formula; symmetry; method; remark; ΔH_mix relative to AgTlSSe (I212121) and NaTlSSe (I212121) [meV/atom]
Tl2AgNaS2Se2; C2; r2SCAN0; doubtful: it includes the strain energy of another functional's geometry; 4.265